compound & symmetry & method & remark & result \\
\hline
K3Pr(PO4)2 & P21/m & r2SCAN & has imaginary modes & largest imaginary phonon frequency -61 cm-1; maximum phonon wavenumber 1123 cm-1; maximum ωLO(Γ) 1123 cm-1 \\
CaCu2SnS4 & I-42m & r2SCAN & has imaginary modes & largest imaginary phonon frequency -15 cm-1; maximum phonon wavenumber 367 cm-1; maximum ωLO(Γ) 365 cm-1 \\
Sr3SiO & Imma & r2SCAN+rVV10 & has imaginary modes & largest imaginary phonon frequency -25 cm-1; maximum phonon wavenumber 382 cm-1; maximum ωLO(Γ) 363 cm-1 \\
Ca2CoRhO6 & P-1 & r2SCAN+U & has imaginary modes & largest imaginary phonon frequency -121 cm-1 \\
Cs3Sn2I2Cl5 & I4/mmm & r2SCAN+rVV10 & has imaginary modes & largest imaginary phonon frequency -45 cm-1; maximum phonon wavenumber 243 cm-1; maximum ωLO(Γ) 231 cm-1 \\
elpasolite Rb2NaYF6 & - & r2SCAN & has imaginary modes & largest imaginary phonon frequency -42 cm-1; maximum phonon wavenumber 500 cm-1 \\
natisite-type lithium titanium silicate & - & r2SCAN & has imaginary modes & largest imaginary phonon frequency -92 cm-1; maximum phonon wavenumber 1054 cm-1; maximum ωLO(Γ) 1054 cm-1 \\
Sc6VO12 & R-3 & r2SCAN & has imaginary modes & largest imaginary phonon frequency -288 cm-1 \\
Ag2NiF6 & P42/mnm & r2SCAN+U & has imaginary modes & largest imaginary phonon frequency -98 cm-1 \\
Sr2LaAgSe4 & P2/m & r2SCAN+rVV10 & has imaginary modes & largest imaginary phonon frequency -21 cm-1; maximum phonon wavenumber 211 cm-1; maximum ωLO(Γ) 211 cm-1 \\
Ba2Ag5BiS6 & C2/m & r2SCAN & has imaginary modes & largest imaginary phonon frequency -24 cm-1; maximum phonon wavenumber 330 cm-1; maximum ωLO(Γ) 330 cm-1 \\
K3BiF7 & Cm & r2SCAN & has imaginary modes & largest imaginary phonon frequency -25 cm-1 \\
MnTiS4 & P2/m & r2SCAN+rVV10 & has imaginary modes & largest imaginary phonon frequency -76 cm-1 \\
Y2ScN3 & Immm & r2SCAN & has imaginary modes & largest imaginary phonon frequency -34 cm-1; maximum phonon wavenumber 622 cm-1; maximum ωLO(Γ) 600 cm-1 \\
LiO2 (lithium superoxide) & P21/c & r2SCAN & has imaginary modes & largest imaginary phonon frequency -28 cm-1 \\